DFT results

r2SCAN+rVV10 with HSE06 band edges run on Pm-3n V3Si(110) on F-43m GaAs(110) (remark: this method failed a lab check: a barrier's change between two metals on one substrate) finished: electron barrier height = 0.770 eV, hole barrier height = 0.536 eV
r²SCAN run on rhombohedral magnesium zirconium phosphide (MgZrP2) in R-3m, No. 166 finished: real part of the dielectric function at 633 nm = -3.7, imaginary part of the dielectric function at 633 nm = 17
r²SCAN run on Sr2GaTaO6 in I4/m, at 300 K finished: median v_g (heat carriers) = 2.9 km/s
r2SCAN+rVV10 run on BaSn2Bi3 in Pmmn finished: absorption cross section per particle volume (C_abs/V) for a small sphere immersed in water, 400 to 700 nm = 11 μm²/μm³, absorption cross section per particle volume (C_abs/V) for a small sphere immersed in water, 700 to 1350 nm = 3.7 μm²/μm³
GGA-PBEsol run on tetragonal intermetallic UOsGa5 in P4/mmm, No. 123 finished: density of states within about 0.4 eV of the Fermi energy = 0.804 states/eV per atom, maximum local spin moment = 1.574 μ_B
a dielectric-dependent hybrid + spin-orbit coupling run on β-Al0.25Ga1.75O3/β-Al1.25Ga0.75O3 grown on β-Al1.5Ga0.5O3(010) finished: CBO (β-Al1.25Ga0.75O3 relative to β-Al0.25Ga1.75O3) = 1.148 eV, theoretical band gap E_g of β-Al0.25Ga1.75O3 = 5.528 eV, theoretical band gap E_g of β-Al1.25Ga0.75O3 = 6.810 eV
r2SCAN+rVV10 run on ferroelectric orthorhombic HfO2(210)/Ca2GeO4(010) junction finished: ideal work of separation = 2.24 J m-2, shortest nearest-neighbour distance across the interface = 2.02 Å, interface dipole = 0.99 eV
r2SCAN+rVV10 run on BaO(100)/hexagonal CuAlO2(10-10) junction finished: ideal work of separation = 0.54 J m-2, shortest nearest-neighbour distance across the interface = 1.76 Å, interface dipole = -1.20 eV